CdIn2S4 (Fd-3m), at 300 K; r2SCAN; third-order force as a percentage of the second-order force for classical thermal displacements 19; percent of heat-carrying phonon scattering due to four-phonon processes 10; percent of lattice heat conduction due to interband phonon tunneling 6
RbSnH (P21/m), with the lattice vectors of KSnH; PBEsol (remark: without LO-TO splitting); highest optical phonon frequency at Γ 1508 cm-1
gallium vanadate (C2/m), vacant Ga site (Va_Ga); r2SCAN with HSE06 band edges (remark: further charges may be stable); E_ZPL (electron capture, initial charge +1) 2.09 eV; Franck–Condon shift for electron capture at charge +1 1.05 eV; mean phonon energy ħω for electron capture at q = +1 72 meV; S (Huang–Rhys, lower bound) for e⁻ capture at q = +1 14.5; classical electron capture barrier ΔE_b (initial charge +1) 0.26 eV; emission peak energy for radiative electron capture in charge state +1 1.04 eV
Sr2GaAlTe5 (Cmc21); r2SCAN with spin–orbit coupling; SOC-induced valence-band spin splitting 0.00 meV; k-linear spin-splitting coefficient of the valence band 0.07 eV Å; conduction-band spin splitting 14 meV; k-linear conduction-band spin-splitting coefficient 0.66 eV Å
U2Se3S (C2/m); r2SCAN+rVV10; occupied S 3p band center relative to the valence band maximum -3.75 eV
NdNi4B (P6/mmm); r2SCAN; free-carrier plasma energy without interband screening 3.52 eV; smallest principal Drude plasma energy ħω_p 2.69 eV; lowest volume plasmon energy E_p 12.13 eV; localized surface plasmon resonance quality factor −ε_1/ε_2 at 633 nm 0.27; fraction of incident sunlight absorbed by an opaque specimen 38 %; visible light transmittance of a 10 nm film 21 %
Y4Au3Zn (Pmm2); r2SCAN; absorption cross section per particle volume (C_abs/V) for a small sphere immersed in water, 400 to 700 nm 32 μm²/μm³; absorption cross section per particle volume (C_abs/V) for a small sphere immersed in water, 700 to 1350 nm 5.2 μm²/μm³
Ti4Mn4VFe3Al4 (P-43m); MS2 (remark: doubtful: it includes the strain energy of another functional's geometry); formation enthalpy -0.30 eV/atom